First-principles data

Compound & Space group & Method & Remark & Result \\
\hline
NaUBr$_5$ & C2/c & r2SCAN+U & - & energy above hull 47 meV/atom; density 4.28 g/cm³ \\
Ba$_2$Pt$_6$GeAs & R-3m & DFT (r2SCAN) & metallic, and in good metals electrons carry most of the heat & bulk over shear modulus 3.90; longitudinal sound speed 3.61 km/s; transverse sound speed 1.58 km/s; mean sound speed 1.78 km/s; Debye temperature 190 K; minimum lattice thermal conductivity 0.48 W/(m K) \\
Tl$_5$IF$_4$ & C2/m & r2SCAN+rVV10 & - & energy above hull 66 meV/atom; cohesive energy 3.27 eV/atom; density 8.42 g/cm³; formation energy with spin-orbit coupling -1.503 eV/atom \\
amorphous Si15Sn9Se76 & - & r2SCAN with HSE06's shift & a learned potential made the glass; this method failed a lab check: Tauc gap, between like materials & computed Tauc gap 1.360 eV \\